DFT results

As2CuLi5 in Pmmn, no. 59
functional: r2SCAN+rVV10
energy of formation: -0.68 eV per atom

LiMg2MnO4 in C2/c, no. 15
functional: DFT-PBE
energy of formation: -2.20 eV per atom

SrHI (strontium hydride iodide) in P4/nmm, no. 129
functional: r2SCAN+rVV10
density: 4.61 g/cm³
energy above competing phases: -45 meV/atom
cohesive energy: 3.30 eV/atom
lab value: density 4.43 g/cm³ (PbClF type, 298 K)

CaCl4Mn2Te in P-3m1, no. 164
functional: PBE+U
energy of formation: -1.69 eV per atom

CuGa6Pa2 in Fm-3m, no. 225
functional: DFT-r2SCAN
volume: 18.4 Å³ per atom

Al3BMo2Zr3 in P-62m, no. 189
functional: DFT-r2SCAN
volume: 16.7 Å³ per atom

GaN2Y in P3m1, no. 156
functional: DFT-PBE
mean electron mass: 0.13 electron masses

AlCaMn in Imma, no. 74
functional: DFT-r2SCAN
largest atomic moment: 3.96 μB
magnetisation: 0.00 T
size of the spin polarisation at Fermi level: 0.0 %
lead of parallel spins over the best other order: -43.1 meV per magnetic atom